{"compound": "Rb2NaFe2F7", "space_group": "I4/mmm", "method": "r²SCAN", "magnetic moment per formula unit [μB]": 0.00}
{"compound": "Ag₅Ta₂Nb₃S₁₀", "space_group": "R3m, #160", "method": "r2SCAN+rVV10", "magnetic moment per formula unit [μB]": 0.00}
{"compound": "Sm3ThP4", "space_group": "Cmmm", "method": "r²SCAN", "remark": "4f moments left out", "total spin moment [μB per formula unit]": 0.00}
{"compound": "Ca₄LaV₃O₁₃", "space_group": "P2₁/m, #11", "method": "r2SCAN+U", "net moment per formula unit [μB]": 0.00}
{"compound": "SrMn₃(PO₄)₃", "space_group": "Imma, #74", "method": "r2SCAN+U", "magnetic moment [μB/formula unit]": 0.00}
{"compound": "siderite (FeCO₃)", "method": "B3LYP", "remark": "in its own antiferromagnetic order", "net magnetic moment [μB per formula unit]": 0.00}
{"compound": "Mn₂IrAl₂B₂", "space_group": "Cmmm, #65", "method": "OFR2", "remark": "another spin order may be lower", "net magnetic moment [μB per formula unit]": 1.09}
{"compound": "Li₂GeS₃", "space_group": "Fdd2, #43", "method": "r²SCAN", "total spin moment per formula unit [μB]": 0.00}
{"compound": "RuAgCo", "space_group": "Pmm2", "method": "LDA (VWN)", "remark": "another spin order may be lower", "net magnetic moment [μB/formula unit]": 1.81}
{"compound": "LiThCuP₂", "space_group": "P3̄m1, #164", "method": "r²SCAN", "net moment per formula unit [μB]": 0.00}
{"compound": "Mn₂Ru", "space_group": "Fd3̄m, #227", "method": "r²SCAN", "total magnetic moment [μB per formula unit]": 0.00}
{"compound": "ilmenite CoTiO₃", "method": "r2SCAN+U+rVV10", "total spin moment [μB per formula unit]": 0.00}
{"compound": "BiSbTeSe₂", "space_group": "R3m, #160", "method": "r2SCAN+rVV10", "total magnetic moment per formula unit [μB]": 0.00}
{"compound": "Sc₂MnNi₃", "space_group": "Cmmm, #65", "method": "MS-B86bl", "remark": "another spin order may be lower", "magnetic moment [μB/formula unit]": 4.35}
{"compound": "Co3Se4", "space_group": "C2/m", "method": "PBEsol", "net magnetic moment per formula unit [μB]": 0.26}
{"compound": "RuCo4NiGa2", "space_group": "R-3m", "method": "r²SCAN", "remark": "another spin order may be lower", "net magnetic moment per formula unit [μB]": 8.00}